r2SCAN meta-GGA predicts that Sr2Sc2Bi2S (I4/mmm) has a unit-cell volume of 412.7 Å³, a number of atoms in the cell of 14 and a volume per atom of 29.48 Å³.
GGA-PBEsol gives Cu10HfCa (P6/mmm) a unit-cell volume of 166.1 Å³ and a number of formula units Z of 1.
GGA-PBEsol predicts that RhK2O2F (P-3m1) has a unit-cell volume of 82.13 Å³ and a number of formula units Z of 1.
r2SCAN+U predicts that MoBO3 (C2/c) has a unit-cell volume of 364.4 Å³ and a number of atoms in the cell of 40.
HSE06 hybrid DFT gives Al2SeS2 (C2/c) a unit-cell volume (Z = 4) of 363.0 Å³.
DFT-LDA predicts that ZnBeS2 (P-6m2) has a unit-cell volume (4 atoms) of 66.77 Å³.
r2SCAN+rVV10 gives Bi3SbTe6 (C2/m) a unit-cell volume of 1406 Å³ and a number of formula units Z of 4.
HSE06 hybrid DFT predicts that PdO2F (C2221) has a unit-cell volume (Z = 4) of 190.2 Å³ and a volume per atom of 11.89 Å³.
r2SCAN meta-GGA predicts that TiPdZn (P-3m1) has a unit-cell volume (Z = 2) of 90.36 Å³.
GGA-PBEsol gives ZrHfCN (Cm) a unit-cell volume of 193.9 Å³ and a number of formula units Z of 4.
r2SCAN+rVV10 gives NdTaO4 (Cmc21) a unit-cell volume of 316.6 Å³ and a number of atoms in the cell of 24.
GGA-PBEsol predicts that ZnHgCd4Se6 (P3m1) has a unit-cell volume of 326.8 Å³ and a number of formula units Z of 1.
r2SCAN meta-GGA predicts that platinous sulfide (P42/m) has a unit-cell volume (16 atoms) of 275.2 Å³.
DFT-LDA predicts that AlCu (P-6m2) has a unit-cell volume of 25.68 Å³ and a number of atoms in the cell of 2.
r2SCAN meta-GGA gives ZrMgLa2 (P4/mmm) a unit-cell volume of 119.9 Å³ and a number of formula units Z of 1.
DFT-LDA gives Zn2Sn2SrBaSb4 (Cm) a unit-cell volume (20 atoms) of 569.6 Å³.
PET-OMat-S (machine-learned potential) gives Au5Hf3 (P4/mmm) a unit-cell volume of 151.8 Å³ and a number of formula units Z of 1.
r2SCAN meta-GGA predicts that Ag2Na3HP4O14 (P-1) has a unit-cell volume of 310.6 Å³ and a number of formula units Z of 1.
GGA-PBEsol gives BiTl5Se4 (C2/m) a unit-cell volume of 601.7 Å³ and a number of atoms in the cell of 20.
HSE06 hybrid DFT gives Ti2V2O7 (Fd-3m) a unit-cell volume of 885.5 Å³, a number of atoms in the cell of 88 and a volume per atom of 10.06 Å³.
PET-MAD-S 1.6 (machine-learned potential) predicts that ilmenite-type calcium metastannate has a unit-cell volume (hexagonal axes, Z = 6) of 401.6 Å³.
r2SCAN meta-GGA predicts that Pt4SrAs6 (C2/c) has a unit-cell volume of 870.8 Å³, a number of formula units Z of 4 and a volume per atom of 19.79 Å³.
r2SCAN meta-GGA predicts that B2 RuTi (Pm-3m) has a unit-cell volume (Z = 1) of 28.92 Å³ and a volume per atom of 14.46 Å³.
PET-OMat-S (machine-learned potential) predicts that Re6SnGeC2 (P4/mmm) has a unit-cell volume (10 atoms) of 140.5 Å³.